Within r²SCAN, a-Al₂O₃ with a MgTi overlayer (remark: a learned potential made the glass; this method failed a lab check: effective work function on HfO₂) is found to have an effective work function of the metal on the dielectric of 3.42 eV.
Cs₄CdHgBr₂ (space group Amm2) was studied in r²SCAN, where its crystal density equals 4.026 g/cm^3, its mean NN distance equals 3.451 angstrom, its cell length a equals 5.211 angstrom, its b-axis lattice constant equals 5.269 angstrom, its unit cell dimension c equals 30.17 angstrom and its mean nearest-neighbour (NN) distance of mercury for a coordination number of 2 equals 2.922 angstrom.
Within PBEsol+U, a (112̄0)-cut slab of V₃PO₇ (about 8 Å thick (on the ordered crystal's own axes), with Ti for the outermost V) is found to have an E_vac − E_VBM of 6.1 eV.
The (112) surface of SrCaZn2F8 (space group I-4) (ending in F over F and F, from the bulk band edges) was studied in HSE06, where its E_vac − E_VBM equals 10.2 eV.
BaMgPtGe₂ (space group I4̄m2) was studied in GGA-PBEsol, where its lowest optical-branch frequency at the BZ center (negative for an imaginary mode) equals 61.76 cm-1, its phonon-induced electrical resistivity parallel to the basal plane at 300 K equals 29.22 μΩ cm, its c-axis resistivity due to electron-phonon scattering at 300 K equals 33.25 μΩ cm, its electron-phonon coupling constant λ equals 0.416 and its mean free path le of conduction electrons at 300 K equals 6.518 nm.
Within r²SCAN, Ta2Cr2C3 (space group C2/m) is found to have a bandwidth of hyperbolic dispersion of 0.00 eV, a metric chroma (C*) of 4, a CIELAB lightness of 77, a CIE a* of 1, a CIELAB b* of 4 and a minimum plasma frequency over polarization directions of 1.85 eV.
Within r2SCAN+rVV10, LaPd₃(111) (Pm3̄m)/Bi₂Te₂S(0001) (R3̄m) is found to have a shortest distance across the interface of 2.61 angstrom and a potential step due to the interface dipole of -1.17 eV.
BiPd₃O₆ (space group Cmmm) was studied in r²SCAN, where its modulus of elasticity in shear equals 59.0 GPa, its tensile modulus equals 160 GPa, its Poisson coefficient equals 0.36, its crystal density equals 8.37 g/cm^3, its bulk modulus (K) equals 182 GPa and its Ranganathan–Ostoja-Starzewski anisotropy index equals 0.48.
Within r2SCAN+rVV10, IrSiS (space group P2₁/c) is found to have a volume of 16 Å3/atom.
Ga₄Al₂O₉ (space group P3̄c1) (at 300 K) was studied in r²SCAN, where its third- to second-order force ratio F3/F2 in percent at classical thermal displacements equals 12, its 100 × τ_4ph⁻¹/τ_total⁻¹ for heat-carrying modes equals 4 and its percentage of lattice thermal conductivity from wave-like tunnelling equals 6.
CuIrO4 (space group I41md) was studied in r²SCAN, where its elastic stiffness C11 equals 416 GPa, its elastic stiffness C12 equals 44.4 GPa, its elastic stiffness C13 equals 164 GPa, its elastic stiffness C33 equals 402 GPa, its elastic stiffness C44 equals 94.9 GPa and its elastic stiffness C66 equals 24.4 GPa.
the SrHf₀.₅Ge₀.₅O₃/KNb₀.₇₅Sb₀.₂₅O₃ heterojunction, pseudomorphic on KNb₀.₇₅Sb₀.₂₅O₃(001) was studied in a dielectric-dependent hybrid with spin–orbit coupling (remark: this method failed a lab check: barrier for electrons), where its conduction band lineup (KNb₀.₇₅Sb₀.₂₅O₃ measured from SrHf₀.₅Ge₀.₅O₃) equals -3.70 eV.